DFT results

| formula | method | unit cell volume (20 atoms) [Å³] |
|---|---|---|
| monoclinic Sr2CdWO6 | DFT (r2SCAN) | 273.2 |